DFT results

compound  space group  method  result
K4ZnP2  R-3m, #166  PET-OMat-S (machine-learned potential)  volume of the unit cell (hexagonal axes, Z = 3) 733.9 Å³
NbAs (niobium arsenide)  I41md, #109  r2SCAN+D3(BJ)-ATM+SOC  cell volume 139.3 Å³; number of formula units Z 4
AsI3 (arsenic triiodide)  R-3, #148  vdW-DF2  conventional cell volume (hexagonal axes, Z = 6) 1075 Å³
FrTl2NbS4  I-42m, #121  r2SCAN+rVV10  cell volume 501.6 Å³; number of formula units Z 2
W4SSe7  Cm, #8  r2SCAN+D3(BJ)  unit cell volume 486.6 Å³; number of formula units Z 2; volume per atom 20.28 Å³
Si (silicon)  -  vdW-DF-cx  volume of the unit cell 161.7 Å³; number of atoms in the cell 8
A15 V3Co  -  SevenNet-0 (machine-learned potential)  unit cell volume (Z = 2) 100.2 Å³
Ni3Pd  I4/mmm, #139  DFT-PBEsol  unit cell volume 92.23 Å³; number of formula units Z 2
β-zinc pyrophosphate  -  DFT-PBEsol  unit cell volume 236.7 Å³; number of atoms in the cell 22
Ta2MoMn  Fm-3m, #225  DFT-r2SCAN  volume of the unit cell (Z = 4) 247.6 Å³
FeRhO3  R3c, #161  r2SCAN+U  cell volume (hexagonal axes, Z = 6) 311.7 Å³
NiPd  P-6m2, #187  PBE+D2  unit cell volume 25.68 Å³; number of atoms in the cell 2; volume per atom 12.84 Å³
FrCu3O2  P-3m1, #164  DFT-r2SCAN  cell volume V 130.2 Å³; number of atoms in the cell 6
Cr7Se12  C2/m, #12  DFT-r2SCAN  unit cell volume 826.5 Å³; number of atoms in the cell 38
V3Ru2  C2/m, #12  DFT-r2SCAN  cell volume V (Z = 2) 132.4 Å³
Fe4O5  Cmcm, #63  PBE+U  cell volume V (Z = 4) 375.5 Å³
Na7Li  P4/mmm, #123  DFT-r2SCAN  cell volume 284.6 Å³; number of atoms in the cell 8
FeCo5Pt4  Amm2  DFT-PBEsol  conventional cell volume (20 atoms) 253.2 Å³
MnGeS3  C222, #21  r2SCAN+rVV10  cell volume V (20 atoms) 439.6 Å³
La3AlSb5  P63/mcm, #193  r2SCAN+rVV10  unit cell volume 504.7 Å³; number of atoms in the cell 18
YNiSi  I41md  DFT-PBEsol  cell volume V 211.3 Å³; number of atoms in the cell 12
Ti2Mo5  C2/m, #12  DFT-PBEsol  volume of the unit cell 214.5 Å³; number of formula units Z 2
Ti4GaAlN2  P-6m2, #187  DFT-r2SCAN  unit-cell volume 104.1 Å³; number of atoms in the cell 8
WOSCl6  C2, #5  DFT-r2SCAN  volume of the unit cell (Z = 2) 481.3 Å³
Ba2IrAuIn4  Amm2  DFT-PBEsol  unit cell volume (16 atoms) 422.0 Å³
HgAu2SnSeS3  Cm  r2SCAN+rVV10  unit-cell volume (16 atoms) 395.7 Å³; volume per atom 24.73 Å³
NaBiSSe  Pmn21, #31  DFT-PBE  volume of the conventional unit cell (8 atoms) 202.1 Å³
AlGeAsO6  P42nm, #102  DFT-r2SCAN  unit cell volume (Z = 2) 162.7 Å³
FeNi3  P4/mmm, #123  DFT-r2SCAN  unit cell volume (4 atoms) 43.36 Å³
C11H14N2O5  P-1  r2SCAN+rVV10  unit cell volume (64 atoms) 554.2 Å³; volume per atom 8.660 Å³
CuSe (copper(II) selenide)  P4/nmm, #129  PBE+D3(BJ)  unit cell volume 71.62 Å³; number of atoms in the cell 4
UHfTa2C4  R-3m, #166  DFT-r2SCAN  cell volume V (hexagonal axes) 295.4 Å³; number of formula units Z 3